Computed values

Formula; Space group; Theory; Result
Pd3Pt3In; P63/m; DFT (r2SCAN); "mean Bader basin volume (Pd) 14.9 Å³; mean Bader basin volume (Pt) 17.5 Å³; mean Bader basin volume (In) 13.1 Å³"
Ag1 Pu1 Rb1 S2 Se1; P21/m; r2SCAN+rVV10; "mean Bader basin volume (Rb) 27.9 Å³; mean Bader basin volume (Ag) 19.5 Å³; mean Bader basin volume (Pu) 19.1 Å³; mean Bader basin volume (Se) 35.4 Å³; mean Bader basin volume (S) 30.8 Å³"
Cr5 Ga1 Se8; F-43m; DFT (r2SCAN); "mean Bader basin volume (Ga) 15.6 Å³; mean Bader basin volume (Cr) 11.9 Å³; mean Bader basin volume (Se) 28.0 Å³"
Tl3W2Cl9; P63/mmc; r2SCAN+U+rVV10; "mean Bader basin volume (Tl) 30.6 Å³; mean Bader basin volume (W) 14.1 Å³; mean Bader basin volume (Cl) 27.2 Å³"
Ir4 Rh5 Ta4; I4/m; DFT (r2SCAN); "mean Bader basin volume (Ta) 12.1 Å³; mean Bader basin volume (Rh) 15.3 Å³; mean Bader basin volume (Ir) 17.7 Å³"
Co1 Ge1 Ta1; F-43m; DFT (r2SCAN); "mean Bader basin volume (Ta) 14.4 Å³; mean Bader basin volume (Co) 13.9 Å³; mean Bader basin volume (Ge) 17.2 Å³"
Co1 Mn3; I4/mmm; DFT (r2SCAN); "mean Bader basin volume (Mn) 12.6 Å³; mean Bader basin volume (Co) 14.0 Å³"
Sr5In4; C2/m; DFT (r2SCAN); "mean Bader basin volume (Sr) 24.9 Å³; mean Bader basin volume (In) 53.3 Å³"
BaSr6Ca; Pm-3; DFT (r2SCAN); "mean Bader basin volume (Ba) 61.4 Å³; mean Bader basin volume (Sr) 51.6 Å³; mean Bader basin volume (Ca) 77.4 Å³"
Ca3AgSn3; C2/m; DFT (r2SCAN); "mean Bader basin volume (Ca) 15.8 Å³; mean Bader basin volume (Ag) 27.3 Å³; mean Bader basin volume (Sn) 40.4 Å³"
Be2 Re1 Ta2; P4/mbm; DFT (r2SCAN); "mean Bader basin volume (Ta) 14.6 Å³; mean Bader basin volume (Re) 25.0 Å³; mean Bader basin volume (Be) 4.0 Å³"
Ag1 Br4 Ni1; P2/m; r2SCAN+U+rVV10; "mean Bader basin volume (Ag) 17.3 Å³; mean Bader basin volume (Ni) 11.2 Å³; mean Bader basin volume (Br) 30.7 Å³"
C8H6AgN3O2; P21/c; r2SCAN+rVV10; "mean Bader basin volume (Ag) 23.7 Å³; mean Bader basin volume (C) 9.2 Å³; mean Bader basin volume (O) 16.5 Å³; mean Bader basin volume (N) 11.2 Å³; mean Bader basin volume (H) 5.8 Å³"
Cs2Sr2(CO3)3; I213; DFT (r2SCAN); "mean Bader basin volume (Cs) 32.9 Å³; mean Bader basin volume (Sr) 17.5 Å³; mean Bader basin volume (C) 2.9 Å³; mean Bader basin volume (O) 16.1 Å³"
VMo5B4; P4/m; DFT (r2SCAN); "mean Bader basin volume (V) 9.3 Å³; mean Bader basin volume (Mo) 13.0 Å³; mean Bader basin volume (B) 9.1 Å³"
Mg1 Se6 Ti3; P21/m; r2SCAN+rVV10; "mean Bader basin volume (Mg) 5.6 Å³; mean Bader basin volume (Ti) 10.3 Å³; mean Bader basin volume (Se) 29.4 Å³"
Ba3CaLa2Te6; C2/m; r2SCAN+rVV10; "mean Bader basin volume (Ba) 29.3 Å³; mean Bader basin volume (Ca) 15.3 Å³; mean Bader basin volume (La) 25.0 Å³; mean Bader basin volume (Te) 49.4 Å³"
arsenopyrite-type IrN2; -; DFT (r2SCAN); "mean Bader basin volume (Ir) 12.0 Å³; mean Bader basin volume (N) 7.7 Å³"
C4H12N2O6V2; P21/c; r2SCAN+U+rVV10; "mean Bader basin volume (N) 10.7 Å³; mean Bader basin volume (H) 4.3 Å³; mean Bader basin volume (V) 7.8 Å³; mean Bader basin volume (C) 7.8 Å³; mean Bader basin volume (O) 17.7 Å³"
Cu3 Mn1 S4; Pmn21; DFT (r2SCAN); "mean Bader basin volume (Cu) 12.9 Å³; mean Bader basin volume (Mn) 11.4 Å³; mean Bader basin volume (S) 24.2 Å³"
Y5Mg4In; P4/mmm; DFT (r2SCAN); "mean Bader basin volume (Y) 22.5 Å³; mean Bader basin volume (Mg) 30.6 Å³; mean Bader basin volume (In) 39.0 Å³"
Ag1 Cl5 La1 Tl1; C2/c; r2SCAN+rVV10; "mean Bader basin volume (Tl) 31.2 Å³; mean Bader basin volume (Ag) 22.8 Å³; mean Bader basin volume (La) 20.8 Å³; mean Bader basin volume (Cl) 32.8 Å³"
Ga2 O1 Y4; I4/mmm; DFT (r2SCAN); "mean Bader basin volume (Y) 17.6 Å³; mean Bader basin volume (Ga) 39.0 Å³; mean Bader basin volume (O) 12.9 Å³"
C6H11AlCl2O; P-1; r2SCAN+rVV10; "mean Bader basin volume (Al) 4.2 Å³; mean Bader basin volume (H) 6.8 Å³; mean Bader basin volume (C) 8.0 Å³; mean Bader basin volume (O) 14.6 Å³; mean Bader basin volume (Cl) 35.0 Å³"
C4H22Cl3NdO10; P-1; r2SCAN+rVV10; "mean Bader basin volume (Nd) 15.8 Å³; mean Bader basin volume (H) 3.1 Å³; mean Bader basin volume (C) 6.7 Å³; mean Bader basin volume (O) 16.0 Å³; mean Bader basin volume (Cl) 32.1 Å³"
TiMo5; C2/m; DFT (r2SCAN); "mean Bader basin volume (Ti) 9.8 Å³; mean Bader basin volume (Mo) 16.7 Å³"
Al2 Co2 La5; Pbam; DFT (r2SCAN); "mean Bader basin volume (La) 27.1 Å³; mean Bader basin volume (Co) 21.2 Å³; mean Bader basin volume (Al) 25.9 Å³"
C16H16BrNO5; P21; r2SCAN+rVV10; "mean Bader basin volume (C) 8.9 Å³; mean Bader basin volume (H) 5.9 Å³; mean Bader basin volume (O) 15.0 Å³; mean Bader basin volume (N) 13.8 Å³; mean Bader basin volume (Br) 37.1 Å³"
Bi1 I1 Ra1 Sr1; R3m; r2SCAN+rVV10; "mean Bader basin volume (Ra) 36.4 Å³; mean Bader basin volume (Sr) 23.0 Å³; mean Bader basin volume (Bi) 62.5 Å³; mean Bader basin volume (I) 58.7 Å³"
RbCeGaS4; P21/m; r2SCAN+rVV10; "mean Bader basin volume (Rb) 28.0 Å³; mean Bader basin volume (Ce) 18.7 Å³; mean Bader basin volume (Ga) 11.6 Å³; mean Bader basin volume (S) 30.4 Å³"
Br6 Fr2 U1; Fm-3m; r2SCAN+U; "mean Bader basin volume (Fr) 45.3 Å³; mean Bader basin volume (U) 19.9 Å³; mean Bader basin volume (Br) 41.8 Å³"
Cu3 Rh1 Sr2; Fmmm; DFT (r2SCAN); "mean Bader basin volume (Sr) 19.4 Å³; mean Bader basin volume (Rh) 28.3 Å³; mean Bader basin volume (Cu) 21.4 Å³"